Simulation summary

Crystal & Symmetry & Case & Functional & γ$_{surf}$ [J/m²] \\
\hline
Ni2GaS3 & Cc & (010) surface & DFT-r2SCAN & 0.52 \\